Calculations on SrCuIn₅ [#123] with r2SCAN meta-GGA yield a states at the Fermi level per eV per atom of its element (Sr 4d) of 0.40, a states at the Fermi level per eV per atom of its element (Cu 3d) of 0.14, a states at the Fermi level per eV per atom of its element (In 5s) of 0.10 and a states at the Fermi level per eV per atom of its element (In 5p) of 0.40. Calculations on inverse perovskite Er₃InN with r2SCAN meta-GGA yield a states at the Fermi level per eV per atom of its element (Er 5d) of 0.57, a states at the Fermi level per eV per atom of its element (In 5s) of 0.001, a states at the Fermi level per eV per atom of its element (In 5p) of 0.011 and a states at the Fermi level per eV per atom of its element (N 2p) of 0.031. With r2SCAN+rVV10, we obtain for Ni₂InTe₃ [#164] a states at the Fermi level per eV per atom of its element (Ni 3d) of 0.43, a states at the Fermi level per eV per atom of its element (In 5s) of 0.13, a states at the Fermi level per eV per atom of its element (In 5p) of 0.31, a states at the Fermi level per eV per atom of its element (Te 5s) of 0.035 and a states at the Fermi level per eV per atom of its element (Te 5p) of 0.30. Calculations on SrAgGa₃ [#107] with r2SCAN meta-GGA yield a states at the Fermi level per eV per atom of its element (Sr 4d) of 0.33, a states at the Fermi level per eV per atom of its element (Ag 4d) of 0.061, a states at the Fermi level per eV per atom of its element (Ga 4s) of 0.064 and a states at the Fermi level per eV per atom of its element (Ga 4p) of 0.32. With r2SCAN meta-GGA, we obtain for PdIr₅S₈ [#216] a states at the Fermi level per eV per atom of its element (Pd 4d) of 0.53, a states at the Fermi level per eV per atom of its element (Ir 5d) of 0.61 and a states at the Fermi level per eV per atom of its element (S 3p) of 0.30. Calculations on Sr₆Au₅Sb [#71] with r2SCAN meta-GGA yield a states at the Fermi level per eV per atom of its element (Sr 4d) of 0.57, a states at the Fermi level per eV per atom of its element (Au 5d) of 0.034, a states at the Fermi level per eV per atom of its element (Sb 5s) of 0.018 and a states at the Fermi level per eV per atom of its element (Sb 5p) of 0.20. Calculations on ScTi₂Ir₃ [#123] with r2SCAN meta-GGA yield a states at the Fermi level per eV per atom of its element (Sc 3d) of 0.54, a states at the Fermi level per eV per atom of its element (Ti 3d) of 0.95 and a states at the Fermi level per eV per atom of its element (Ir 5d) of 0.32. Calculations on MnZn₆Ga₂ [#12] with r2SCAN meta-GGA yield a states at the Fermi level per eV per atom of its element (Mn 3d) of 0.49, a states at the Fermi level per eV per atom of its element (Zn 3d) of 0.008, a states at the Fermi level per eV per atom of its element (Ga 4s) of 0.066 and a states at the Fermi level per eV per atom of its element (Ga 4p) of 0.27. Calculations on MgGa₁₂Al₆ [#166] with r2SCAN meta-GGA yield a states at the Fermi level per eV per atom of its element (Ga 4s) of 0.079, a states at the Fermi level per eV per atom of its element (Ga 4p) of 0.30 and a states at the Fermi level per eV per atom of its element (Al 3p) of 0.18. With r2SCAN meta-GGA, we obtain for SrRh₄Si₄ [#137] a states at the Fermi level per eV per atom of its element (Sr 4d) of 0.38, a states at the Fermi level per eV per atom of its element (Rh 4d) of 0.49 and a states at the Fermi level per eV per atom of its element (Si 3p) of 0.29. With r2SCAN+rVV10, we obtain for Ba₂Sc₂Bi₂As [#139] a states at the Fermi level per eV per atom of its element (Ba 5d) of 1.11, a states at the Fermi level per eV per atom of its element (Sc 3d) of 1.58, a states at the Fermi level per eV per atom of its element (Bi 6s) of 0.012, a states at the Fermi level per eV per atom of its element (Bi 6p) of 0.083, a states at the Fermi level per eV per atom of its element (As 4s) of 0.004 and a states at the Fermi level per eV per atom of its element (As 4p) of 0.090. Calculations on LaHfGe₃ [#194] with r2SCAN meta-GGA yield a states at the Fermi level per eV per atom of its element (La 5d) of 0.17, a states at the Fermi level per eV per atom of its element (La 4f) of 0.088, a states at the Fermi level per eV per atom of its element (Hf 5d) of 0.39, a states at the Fermi level per eV per atom of its element (Ge 4s) of 0.020 and a states at the Fermi level per eV per atom of its element (Ge 4p) of 0.14.